Computed values

r2SCAN+rVV10 gives a film of body-centered cubic W(100) on cubic BaMoO₃(100) an ideal work of separation of 3.71 J m⁻², a shortest interatomic distance across the interface of 2.06 Å and a contact potential difference Φ(W) − Φ(BaMoO₃) of 1.21 eV.
r2SCAN + spin-orbit coupling gives iron diboride (space group No. 194) a MAE density of 1.05 MJ/m³ and an E_MCA of 0.15 meV per magnetic atom.
HSE06 + spin-orbit coupling predicts that CB electrons in Hg₃BeTe₄ (space group No. 121) has a thermopower S with 1e+18 carriers/cm³ at 300 K of -151 uV/K and a thermopower S with 1e+19 carriers/cm³ at 300 K of -48 uV/K.
r2SCAN+rVV10 gives a film of tetragonal AlInAs₂(001) [zincblende (100)] on monoclinic NdS₂(100) an ideal work of separation of 0.96 J m⁻², a shortest interatomic distance across the interface of 2.79 Å and a potential step due to the interface dipole of -0.26 eV.
DFT-r2SCAN gives Ba₂Ca(BO₃)₂ (space group No. 12) a single-axis rms displacement u_rms (Ba, 0 K) of 0.038 Å, a single-axis rms displacement u_rms (Ca, 0 K) of 0.045 Å, a single-axis rms displacement u_rms (B, 0 K) of 0.053 Å and a single-axis rms displacement u_rms (O, 0 K) of 0.062 Å.
DFT-r2SCAN gives CaCu5-type NdPt₅ (101̄0) (terminated by half a layer of NdPt over Pt) a Δz of surface Pt (positive away from the slab center) of -0.09 Å and a Δz of surface Nd (positive away from the slab center) of -0.40 Å.
DFT-r2SCAN gives Y₁₆HfN₁₉ (space group No. 99) a mean atomic volume of 14.8 Å3/atom.
HSEsol predicts that YbHgCl2 (space group P-3m1) has a calculated E_gap of 2.70 eV.
DFT-r2SCAN predicts that Ga₂Al₂GeO₈ (space group No. 12) (at a temperature of 300 K) has a cubic anharmonic force as a percentage of the harmonic force at classical thermal displacements of 13, a four-phonon percentage of the total scattering rate of heat-carrying phonons of 3 and a percentage of lattice thermal conductivity from wave-like tunnelling of 1.
DFT-r2SCAN predicts that TlAsTeO₆ (space group No. 149) has a distance to the convex hull of 0.0 meV atom⁻¹, a cohesion energy of 3.84 eV/atom, a volumetric mass density of 5.99 g/cc and an E_form (SOC) of -1.111 eV/atom.
DFT-HSE06 gives Sc₆As₅Se (010) (space group No. 12) (11.5 Å thin film) a near-Fermi-level density of states (DOS, window half-width ≈ 0.2 eV) of 0.232 states/eV per atom.
DFT-r2SCAN gives SrPd12B6 (space group R-3m) an ε″ (interband, 3 eV) of 11 and an ε″ (interband, 5 eV) of 6.2.